Task: estimate the r2SCAN result for YbCdSn [P-62m].
Answer: reflectance at 450 nm 58 %, reflectance at 550 nm 60 %, reflectance at 633 nm 58 % and reflectance at 650 nm 59 %

Q: What does r2SCAN give for Ti2Pt3Cu3 [R32]?
A: The reflectance at 450 nm is 52 %, the reflectance at 550 nm is 51 %, the reflectance at 633 nm is 53 % and the reflectance at 650 nm is 54 %.

Q: What does r2SCAN give for LaAg2Zn [Fm-3m]?
A: The reflectance at 450 nm is 37 %, the reflectance at 550 nm is 63 %, the reflectance at 633 nm is 70 % and the reflectance at 650 nm is 70 %.

Q: What does r2SCAN give for ErMo2Al4 [I4/mmm]?
A: The reflectance at 450 nm is 46 %, the reflectance at 550 nm is 47 %, the reflectance at 633 nm is 53 % and the reflectance at 650 nm is 53 %.